First-principles data

Calculations on a neutral Sn monovacancy (8-fold site) in shandite-type Co3Sn2S2 (28-atom cell) with MS2 yield a DOS near E_F (about ±0.4 eV) of 0.385 states/eV per atom, a spin polarization near the Fermi level of 9.70 %, a total spin magnetic moment of the cell of 11.88 μ_B and a highest spin magnetic moment among all atomic sites of 1.141 μ_B.
Calculations on Zn at the Au position (6-fold site) in Au7InSn2Sb2 [Fmmm, no. 69] (1 in 14) with DFT-PBEsol yield a DOS near E_F (about ±0.4 eV) of 0.426 states/eV per atom.
With hybrid DFT (HSE06), we obtain for Pb2Si11C [Imm2, no. 44] a DOS near E_F (about ±0.4 eV) of 0.110 states/eV per atom.
With PBEsol+SOC, we obtain for Co at the Rh position in RhCu2 [P-3m1, no. 164] (1 in 9) a DOS near E_F (about ±0.4 eV) of 0.778 states/eV per atom, a total spin magnetic moment of the cell of 2.658 μ_B, a highest spin magnetic moment among all atomic sites of 1.552 μ_B and a largest absolute orbital contribution to an atom's magnetic moment of 0.067 μ_B.
With HSE06+D3(BJ), we obtain for As at the Se position (site 2 of 3) in PdNb2Se6 [C2/m, no. 12] (1 in 30) a DOS near E_F (about ±0.4 eV) of 0.150 states/eV per atom.
With DFT (r2SCAN), we obtain for CaCoAgGe2 [F222, no. 22] a DOS near E_F (about ±0.4 eV) of 0.432 states/eV per atom, a spin polarization near the Fermi level of -16.85 % and a highest spin magnetic moment among all atomic sites of 1.730 μ_B.
With r2SCAN+SOC, we obtain for a neutral Ga interstitial in Sr2Au3Ga6 [P31m] (33-atom cell) a DOS near E_F (about ±0.4 eV) of 0.359 states/eV per atom.
Calculations on Ru6Al4SiGe [C2/m, no. 12] with TM yield a DOS near E_F (about ±0.4 eV) of 0.567 states/eV per atom.
With DFT-PBEsol, we obtain for VPd3 [Pm-3m] a DOS near E_F (about ±0.4 eV) of 1.005 states/eV per atom, a spin polarization near the Fermi level of 75.98 % and a highest spin magnetic moment among all atomic sites of 1.321 μ_B.
With SG4, we obtain for MgCd5Y8Ag2 [I4/mmm, no. 139] a DOS near E_F (about ±0.4 eV) of 0.926 states/eV per atom.
With DFT-PBEsol, we obtain for Cu2Ge [P4/nmm, no. 129] a DOS near E_F (about ±0.4 eV) of 0.326 states/eV per atom.
With DFT-PBEsol, we obtain for W2Co4CuNi [P4/nmm, no. 129] a DOS near E_F (about ±0.4 eV) of 0.927 states/eV per atom.